fluorite-type AuIn2; r2SCAN, harmonic; max. phonon freq. (r2SCAN): 148 cm⁻¹; lowest cell-doubling phonon frequency (r2SCAN, negative if imaginary): 30 cm⁻¹; ratio of the frequencies just above and just below the lowest phonon gap in r2SCAN (1 for a gapless spectrum): 1; RMS displacement of Au along one axis at 0 K (r2SCAN): 0.03715 Å; gold phonon band centre ωav (r2SCAN): 81 cm⁻¹; average force constant of the Au atoms from the r2SCAN meta-GGA: 93 N/m